DFT results

Q: What does RPA+ on HSE06's orbitals give for interstitial nitrogen diffusion in MgO (q = +1, unpaired electrons: 2) (remark: this method missed its lab check)?
A: The migration barrier (in all three dimensions) is 2.48 eV.

Q: What does r2SCAN give for interstitial chromium diffusion in GaN (q = +3, unpaired electrons: 3) (remark: this method missed its lab check)?
A: The migration barrier (within the (0 0 1) plane) is 2.17 eV.

Task: estimate the r2SCAN result for the silicon–vacancy pair moving on the yttrium sublattice in bixbyite Y2O3 (q = -2) (remark: this method missed its lab check).
Answer: migration barrier (in all three dimensions) 2.80 eV

Task: estimate the r2SCAN on a learned potential's paths result for Zn migration by the vacancy mechanism in spinel ZnGa2O4 in Fd-3m (charge: 2, path: the easiest).
Answer: migration barrier 0.67 eV